With r2SCAN, we obtain for LiSi2As3 [Imm2] a unit-cell volume (12 atoms) of 258.1 Å³.
Calculations on triclinic VSi23O48 [P1, No. 1] with r2SCAN yield a unit-cell volume (Z = 1) of 1697 Å³ and a volume per atom of 23.57 Å³.
With mBEEF, we obtain for cubic NbVMo2 [F-43m, No. 216] a unit-cell volume (Z = 4) of 244.6 Å³.
Calculations on rhombohedral CaCdBr2 [R-3m, No. 166] with r²SCAN+rVV10+SOC yield a unit-cell volume (hexagonal axes) of 423.3 Å³, a number of atoms in the cell of 12 and a volume per atom of 35.28 Å³.
Calculations on Cd2GaPN4 [Pmn21] with HSE06 yield a unit-cell volume of 196.4 Å³, a number of formula units Z of 2 and a volume per atom of 12.28 Å³.
Calculations on trigonal RbAu3Se2 [P-3m1, No. 164] with r²SCAN+rVV10 yield a unit-cell volume of 167.2 Å³ and a number of formula units Z of 1.
With OFR2, we obtain for hexagonal ZrAuGa [P-6m2, No. 187] a unit-cell volume (6 atoms) of 108.8 Å³ and a volume per atom of 18.13 Å³.
Calculations on trigonal Cs2CaYBr6 [P-3m1, No. 164] with r²SCAN+rVV10 yield a unit-cell volume (Z = 1) of 353.9 Å³.